Computed values

According to DFT (r2SCAN), IrTaGe [P$\bar{6}$m2, #187] has a unit cell volume of 46.00 Å³ and a number of atoms in the cell of 3.
According to CHGNet 0.3.0 (machine-learned potential), NiCoMn$_2$ [P4/mmm, #123] has a cell volume (Z = 1) of 48.54 Å³ and a volume per atom of 12.14 Å³.
According to hybrid DFT (HSE06), RuN$_4$ [P$\bar{1}$, #2] has a unit cell volume of 41.77 Å³ and a number of atoms in the cell of 5.
At the DFT (r2SCAN) level, Ti3WN6 [Fdd2] shows a unit cell volume of 892.8 Å³, a number of formula units Z of 8 and a volume per atom of 11.16 Å³.
At the MACE-MPA-0 (machine-learned potential) level, InAgBr$_2$ [P$\bar{3}$m1, #164] shows a cell volume (4 atoms) of 122.9 Å³ and a volume per atom of 30.72 Å³.
At the r2SCAN+rVV10 level, Cu$_5$CoHf$_3$ [P$\bar{6}$2m, #189] shows a conventional cell volume of 132.1 Å³, a number of atoms in the cell of 9 and a volume per atom of 14.68 Å³.
According to DFT (r2SCAN), DyH$_2$ [Fm$\bar{3}$m, #225] has a volume of the conventional unit cell (Z = 4) of 139.1 Å³.
At the DFT (r2SCAN) level, RhNiAs [P4/nmm, #129] shows a conventional cell volume (Z = 2) of 78.48 Å³.
According to DFT (PBEsol), GaTi$_2$N [P6$_3$/mmc, #194] has a volume of the unit cell of 101.2 Å³ and a number of atoms in the cell of 8.
According to MACE-MPA-0 (machine-learned potential), InHf$_5$N$_6$ [C2/m, #12] has a cell volume V (Z = 2) of 284.7 Å³ and a volume per atom of 11.86 Å³.
At the DFT (r2SCAN) level, Ti$_4$GeSi$_7$ [P$\bar{1}$, #2] shows a volume of the conventional unit cell (24 atoms) of 345.8 Å³ and a volume per atom of 14.41 Å³.
At the HSE06+D3 level, InCd$_2$LiS$_4$ [P2/m, #10] shows a unit cell volume (16 atoms) of 357.9 Å³.
According to DFT (r2SCAN), Zn$_2$AuBa [R$\bar{3}$m, #166] has a volume of the unit cell (hexagonal axes) of 300.6 Å³, a number of formula units Z of 3 and a volume per atom of 25.05 Å³.
According to DFT (r2SCAN), Au5Al2Bi [Immm] has a cell volume V of 315.0 Å³ and a number of formula units Z of 2.
According to DFT (r2SCAN), Mn$_6$UGe$_6$ [P6/mmm, #191] has a unit cell volume (Z = 1) of 193.3 Å³.
At the hybrid DFT (HSE06) level, CdAu$_2$SiS$_4$ [I$\bar{4}$2m, #121] shows a unit cell volume of 351.4 Å³ and a number of formula units Z of 2.
According to vdW-DF3-opt2, NaBiCl6 [R-3] has a unit cell volume (hexagonal axes, 24 atoms) of 642.5 Å³ and a volume per atom of 26.77 Å³.
At the r2SCAN+rVV10 level, BiIn$_2$Y [P4/mmm, #123] shows a volume of the conventional unit cell of 105.0 Å³ and a number of formula units Z of 1.
According to DFT (PBEsol), HgB$_2$TiO$_6$ [R$\bar{3}$, #148] has a cell volume (hexagonal axes, Z = 3) of 311.8 Å³.
According to DFT (PBE), CsTe$_2$O$_6$ [R$\bar{3}$m, #166] has a conventional cell volume (hexagonal axes) of 885.5 Å³ and a number of atoms in the cell of 54.
At the DFT (r2SCAN) level, La$_5$Si$_2$Bi [I4/mcm, #140] shows a unit cell volume (Z = 4) of 989.8 Å³.
According to MACE-MPA-0 (machine-learned potential), AgCo$_2$Al [P4/mmm, #123] has a volume of the conventional unit cell (4 atoms) of 52.93 Å³.
At the MS-B86bl level, Ti3GaC2 [P63/mmc] shows a volume of the conventional unit cell of 150.7 Å³ and a number of formula units Z of 2.
According to PET-OMat-S (machine-learned potential), IrFe [R$\bar{3}$m, #166] has a unit cell volume (hexagonal axes, Z = 3) of 76.65 Å³ and a volume per atom of 12.77 Å³.